compound, space group, case, functional, remark, result
SrCaMgAsP, Cmc21, electrons, HSE06 + SOC, -, maximum PF/τ at 600 K with a Seebeck coefficient of at least 100 μV/K in magnitude 10 ×10¹⁰ W/(m K² s); maximum PF/τ at 900 K with a Seebeck coefficient of at least 100 μV/K in magnitude 22 ×10¹⁰ W/(m K² s)
WMoS4, No. 38, p-type conduction, r2SCAN + SOC, "The undoped crystal's own electrons and holes change the coefficient by 10 μV/K or more up to 10¹⁸ per cm³ at 900 K, and the second set's often at heavier doping and lower temperature too. Those values hang on the gap, and on giving electrons and holes the same relaxation time. r2SCAN usually makes a gap too narrow. HSE06 gives these bands a gap of 1.49 eV", maximum S²σ/τ at 300 K 3.7 ×10¹⁰ W/(m K² s); maximum S²σ/τ at 600 K 10 ×10¹⁰ W/(m K² s); maximum S²σ/τ at 900 K 23 ×10¹⁰ W/(m K² s)
Hf3Pt4Bi2Sb2, No. 121, n-type carriers, r2SCAN + SOC, "The undoped crystal's own electrons and holes change the coefficient by 10 μV/K or more up to 10¹⁸ per cm³ at 600 K and up to 10¹⁹ at 900 K, and the second set's often at heavier doping and lower temperature too. Those values hang on the gap, and on giving electrons and holes the same relaxation time. HSE06 gives these bands a gap of 0.71 eV", maximum PF/τ at 300 K with a Seebeck coefficient of at least 100 μV/K in magnitude 3.2 ×10¹⁰ W/(m K² s); maximum PF/τ at 600 K with a Seebeck coefficient of at least 100 μV/K in magnitude 8.6 ×10¹⁰ W/(m K² s); maximum PF/τ at 900 K with a Seebeck coefficient of at least 100 μV/K in magnitude 23 ×10¹⁰ W/(m K² s)
Ag2HgSiTe4, No. 121, p-type conduction, r2SCAN + SOC, "The undoped crystal's own electrons and holes change the coefficient by 10 μV/K or more up to 10¹⁸ per cm³ at 300 K, up to 10¹⁹ at 600 K and up to 10²⁰ at 900 K, and the second set's often at heavier doping and lower temperature too. Those values, of which some even have their sign reversed, hang on the gap, and on giving electrons and holes the same relaxation time. r2SCAN usually makes a gap too narrow. HSE06 gives these bands a gap of 0.48 eV", maximum PF/τ at 300 K with a Seebeck coefficient of at least 100 μV/K in magnitude 5.0 ×10¹⁰ W/(m K² s); maximum PF/τ at 600 K with a Seebeck coefficient of at least 100 μV/K in magnitude 25 ×10¹⁰ W/(m K² s)